{"compound": "tetragonal Mo₅Nb₃", "space_group": "P-4m2", "method": "DFT (PBEsol)", "unit cell volume (Z = 1) [Å³]": 128.2}
{"compound": "CaAu", "space_group": "Cmcm", "method": "r2SCAN meta-GGA", "unit cell volume (8 atoms) [Å³]": 201.7}
{"compound": "tetragonal VTiC", "space_group": "P4/nmm", "method": "SOGGA", "unit cell volume [Å³]": 67.91, "number of atoms in the cell": 6}
{"compound": "tetragonal Al₂Ta₃", "space_group": "P4/mbm", "method": "DFT (PBEsol)", "unit cell volume (10 atoms) [Å³]": 165.5}